## Sc3ZrRu (space group C2/m)
DFT (r2SCAN) results
convex hull distance ΔE_hull: 35 meV atom⁻¹
cohesion energy: 5.09 eV atom⁻¹
DOS at EF: 0.69 per eV per atom
band value of the electronic specific heat coefficient: 8.15 mJ/(mol K²)
density: 5.05 g cm⁻³

## MgNi2Si2 (space group Cmcm)
DFT (r2SCAN) results
convex hull distance ΔE_hull: 46 meV atom⁻¹
cohesion energy: 4.47 eV atom⁻¹
DOS at EF: 0.33 per eV per atom
band value of the electronic specific heat coefficient: 3.85 mJ/(mol K²)
density: 4.71 g cm⁻³

## SrEuTe2 (space group R-3m)
r2SCAN+rVV10 results
convex hull distance ΔE_hull: 6 meV atom⁻¹
cohesion energy: 4.34 eV atom⁻¹
DOS at EF: 0.10 per eV per atom
band value of the electronic specific heat coefficient: 0.92 mJ/(mol K²)
density: 5.73 g cm⁻³
formation energy with SOC: -1.990 eV atom⁻¹

## Sr2Ir3AgSn4 (space group P-4m2)
DFT (r2SCAN) results
convex hull distance ΔE_hull: 45 meV atom⁻¹
cohesion energy: 4.55 eV atom⁻¹
DOS at EF: 0.59 per eV per atom
band value of the electronic specific heat coefficient: 13.8 mJ/(mol K²)
density: 9.64 g cm⁻³
formation energy with SOC: -0.449 eV atom⁻¹